compound; space group; method; result; experiment
fluorite CdF₂; -; r2SCAN; "shear modulus 35 GPa; Young's modulus 94 GPa"; shear modulus 33 GPa
tetragonal YCuOS; P4/nmm; r2SCAN; highest polar longitudinal frequency 601 cm-1; -
orthorhombic Sc₅ZrPd₆; Immm; r2SCAN; states at the Fermi level 0.73 per eV per atom; -
rhombohedral Ge₅S₂Se₂Te; R3m; HSE06; calculated band gap 0.48 eV; -